At the DFT-r2SCAN level, La$_{2}$Pd$_{4}$Sn$_{3}$Y [#115] shows a La 5d partial density of states at the Fermi level per eV per La atom of 1.15, a La 4f partial density of states at the Fermi level per eV per La atom of 0.10, an Y 4d partial density of states at the Fermi level per eV per Y atom of 0.85, a Pd 4d partial density of states at the Fermi level per eV per Pd atom of 0.30, a Sn 5s partial density of states at the Fermi level per eV per Sn atom of 0.029 and a Sn 5p partial density of states at the Fermi level per eV per Sn atom of 0.69.